{"formula": "Ga2AlP2N", "sg": "I-4m2", "xc": "DFT-LDA", "mean electron effective mass [m_e]": 0.15}
{"formula": "Bi2ScAlO6", "sg": "P4/mmm", "xc": "DFT (PBE)", "mean electron effective mass [m_e]": 0.17}
{"formula": "IrZrSb", "sg": "F-43m", "xc": "r2SCAN meta-GGA", "mean electron effective mass [m_e]": 0.44}
{"formula": "3C-silicon carbide", "case": "external pressure of 10 GPa", "xc": "SCAN", "mean electron effective mass [m_e]": 0.29, "experimental value": "SiC (zincblende, F-43m) at ambient pressure: electron mass 0.31 m_e"}
{"formula": "dolomite MgCaC2O6", "sg": "R-3", "xc": "DFT (PBE)", "mean electron effective mass [m_e]": 1.96}
{"formula": "Li3Sb", "sg": "Fm-3m", "xc": "PBEsol+D3(BJ)", "mean electron effective mass [m_e]": 0.36}
{"formula": "Ag2RaGeSe4", "sg": "I222", "xc": "r2SCAN+rVV10", "mean electron effective mass [m_e]": 0.41}
{"formula": "anatase titanium dioxide", "case": "external pressure of 5 GPa", "xc": "DFT (PBE)", "mean electron effective mass [m_e]": 0.58, "experimental value": "TiO2 (anatase, I41/amd) at ambient pressure: electron mass 1 m_e (approximate)"}
{"formula": "Cs2Sb2Al2O7", "sg": "P-3m1", "xc": "DFT (PBEsol)", "mean electron effective mass [m_e]": 0.74}
{"formula": "PTO (PbTiO3)", "sg": "P4mm", "case": "external pressure of 4 GPa", "xc": "DFT (PBE)", "remark": "doubtful", "mean electron effective mass [m_e]": 0.79}
{"formula": "GeSiC2", "sg": "P-4m2", "case": "uniaxial ε_[001] = +1%, ε⊥ = 0", "xc": "mBJ+SOC", "mean electron effective mass [m_e]": 0.33}
{"formula": "CdZn4Se5", "sg": "Cm", "xc": "PBEsol+D3(BJ)", "mean electron effective mass [m_e]": 0.08}